formula, space group, system, method, surface electron affinity (EA) [eV]
cubic Ca6ZrSe8, Fm-3m, "(210) face, Se termination above 2 Ca (out of Ca2ZrSe2), Se, Ca2Se2 (out of Ca4Se2) and Se, from the bulk band edges", HSE06 hybrid DFT, 2.86
hexagonal Ba3Ta6Si4O26, P-62m, "(10-10) face, 2 O termination above Ba, from the bulk band edges", HSE06 hybrid DFT, 3.82